First-principles data

crystal	symmetry	system	theory	remark	result	lab value
CF4 phase II	-	at 2 GPa	GLLB-SC	-	calculated direct gap Eg,dir 16.16 eV	-
SrMgSn	Pnma	Mg 2p3/2 core level	HSE06 hybrid DFT	The crystal has few states at the Fermi level, so the lifted electron may raise that level in the supercell, and the energy with it. In r2SCAN such crystals' lines lay up to 0.8 eV above those with the electron taken out	binding energy relative to the Fermi level 50.40 eV	-
Pnma SrSnO3(010) on P4/nmm Bi2OS2(001)	-	-	r2SCAN+rVV10	-	ideal work of separation 1.32 J/m^2; shortest distance across the interface 2.63 Å; interface dipole potential step ΔV -0.22 eV	-
FeGa2SnO6	P1	-	r2SCAN+U shifted to the HSE06 gap	-	589 nm index of refraction with vibration direction nearly normal to (001) 2.04; 589 nm refractive index along an indicatrix axis inclined at 10° to a 2.08; principal refractive index at 589 nm (24° from b) 2.08	-
Ca2AuIn8	P4/mmm	(113) surface	r2SCAN meta-GGA	-	surface energy per unit area 0.6 J/m^2	-
Ca4Sn3GeN8	R-3m	neutral Ca interstitial, 32-atom cell	r2SCAN meta-GGA	-	maximum host-atom displacement Δr_max 1.620 Å	-
C18H15FN2O2	P-1	-	r2SCAN+rVV10	-	E above hull 245 meV atom⁻¹; crystal binding energy relative to isolated atoms 5.15 eV atom⁻¹; theoretical density 1.44 g/cm3	-
Mo3Te2S4	P3m1	-	r2SCAN+rVV10	-	calculated band gap with SOC 0.00 eV	-
Ba3LaInS6	R-3c	-	HSE06 hybrid DFT	-	high-frequency dielectric constant 5.26; refractive index n 2.29; birefringence magnitude 0.102; reflectance R (hν < Eg) 0.154; electronic polarizability 42.2 Å³ per formula unit	-
ordered K0.5Li0.5Sn2Cl5	I422	at 4.5 GPa	r2SCAN meta-GGA	-	change in cell volume -15.25 %	-
Sr2NiPd3Sb4	P-4m2	-	r2SCAN meta-GGA	-	400–700 nm absorption cross section per volume of a sphere in water in the small-particle limit 28 μm²/μm³; 700–1350 nm absorption cross section per volume of a sphere in water in the small-particle limit 7.2 μm²/μm³	-
F-43m GaN(110) on F-43m YPtSb(110)	-	-	r2SCAN+rVV10	-	ideal work of separation 1.73 J/m^2; shortest distance across the interface 2.26 Å; interface dipole potential step ΔV 0.45 eV	-
ordered Hf0.5Ti0.5Fe2Al	P4/nmm	2 + 2 superlattice	DFT (PBEsol)	-	total magnetic moment per atom 0.2 Bohr magnetons per atom	-
chalcopyrite AgGaSe2	-	-	r2SCAN and r2SCAN+rVV10	-	static relative permittivity 10	static permittivity = 8.94 (in the basal plane, 300 K, infrared)
TiV2Mo3B4	Amm2	-	r2SCAN meta-GGA	-	shear modulus of elasticity 208 GPa; elastic modulus 502 GPa	-
FeNi9Ge2	P4/mmm	-	r2SCAN meta-GGA	-	mean net atomic charge of Fe from Bader analysis 0.55 e; mean net atomic charge of Ni from Bader analysis -0.10 e; mean net atomic charge of Ge from Bader analysis 0.19 e	-
C3H5CdNO2S	P212121	-	r2SCAN+rVV10	-	mh* along a 0.67 m_e; hole effective mass along the c axis 2.7 m_e; hole effective mass along b 2.9 m_e	-
SbO2F	C2/c	-	r2SCAN meta-GGA	-	static relative permittivity 11	-
Tl3In2Cl2Br3	Cm	+2.4% biaxial strain in the (001) plane, other dimensions held	r2SCAN meta-GGA	-	E_strain 5.482 meV atom⁻¹; mean in-plane stress σ∥ (positive = tensile) 0.972 GPa	-
Hg3ZnS4	Cm	(010) surface, 6.1 Å film	DFT (PBEsol)	-	E_vac − E_VBM 5.7 eV	-
skutterudite IrSb3	-	-	r2SCAN meta-GGA	-	vibrational Helmholtz free energy at 50 K 27 meV atom⁻¹; vibrational Helmholtz free energy at 100 K 23 meV atom⁻¹; vibrational Helmholtz free energy at 200 K 2 meV atom⁻¹; vibrational Helmholtz free energy at 298 K -30 meV atom⁻¹; vibrational Helmholtz free energy at 600 K -171 meV atom⁻¹; vibrational Helmholtz free energy at 1000 K -418 meV atom⁻¹	-
L12 FeNi3	Pm-3m	j: 0.3, double counting: fixed, bands: r2scan, kelvin: 600	r2SCAN+DMFT at 600 K with J = 0.3 eV and a fixed double counting	-	relative change in resistivity for a tenfold reduction in the assumed scattering rate 51 %	-
CdxSr1−xCN2 (x = 0.233)	R-3m	random alloy	r2SCAN meta-GGA	-	mixing enthalpy 10.7 meV atom⁻¹; enthalpic interaction parameter 0.240 eV per shared site; theoretical density 3.44 g/cm3; volume expansion relative to Vegard's rule -0.5 %	-
Ta6Mo	C2/m	-	r2SCAN meta-GGA	-	450 nm reflectance 47 %; 550 nm reflectance 47 %; 633 nm reflectance 50 %; 650 nm reflectance 51 %	-